Ti3Sn7O20 (Cmmm) was studied in DFT-r2SCAN, where its elastic constant (C11) equals 441 GPa, its elastic constant (C12) equals 12.9 GPa, its elastic constant (C13) equals 157 GPa, its elastic constant (C22) equals 436 GPa, its elastic constant (C23) equals 156 GPa and its elastic constant (C33) equals 443 GPa.
A sheet of ZrSeHI (R3m) (3 layers) was studied in PET-MAD-S 1.6+D3(BJ) (machine-learned potential), where its cleavage energy equals 0.35 J/m2.
Hg3VO2F6 (C2/m) was studied in DFT-HSE06, where its sizes of the largest moments within atomic spheres (V) equals 0.79 μB.
Within DD-RSH-CAM, O vacancy in CsTaB2O6 (Pmn21) (site 2a at 0 0.04 0.38) (remark: further charges may be stable) is found to have a transition level above valence band (+2/+1) of 5.60 eV and a transition level below conduction band (+2/+1) of 1.42 eV.
Within DFT-r2SCAN, BaAg2Ga (R-3m) is found to have a density of 6.613 g/cm³, a mean distance to the nearest neighbour of 2.875 Å, a lattice constant a of 4.620 Å, a lattice constant c of 17.23 Å and a mean distance from the Ag site to its 6 nearest neighbours of 2.778 Å.
Within r2SCAN+rVV10 with HSE06 band edges, Fe_Mo in 2H-MoS2 (P6_3/mmc) is found to have a zero phonon line (hole capture at charge -1) of 0.74 eV, a relaxation energy (hole capture at charge -1) of 0.05 eV, an emission peak if radiative (hole capture at charge -1) of 0.69 eV and an emission width at 300 K (hole capture at charge -1) of 0.12 eV.
Within PET-MAD-S 1.6 (machine-learned potential), Fr2CaCl4 (I4/mmm) is found to have a volume of 37.4 Å³/atom.
Within r2SCAN+rVV10, PuS2Cl2 (C2/m) is found to have a band centre from the valence band top (filled shells, Cl 3p) of -3.00 eV.